Calculated properties

r2SCAN meta-GGA predicts that ZnMg<sub>5</sub> [P4/mmm] has an interband contribution to ε<sub>2</sub> at 0.5 eV of 127, an interband contribution to ε<sub>2</sub> at 0.75 eV of 84, an interband contribution to ε<sub>2</sub> at 1 eV of 34, an interband contribution to ε<sub>2</sub> at 1.25 eV of 43, an interband contribution to ε<sub>2</sub> at 1.5 eV of 21 and an interband contribution to ε<sub>2</sub> at 2 eV of 7.8. r2SCAN meta-GGA gives Ta2Fe3Sn [P63/mmc] an interband contribution to ε<sub>2</sub> at 3 eV of 14 and an interband contribution to ε<sub>2</sub> at 5 eV of 9.2.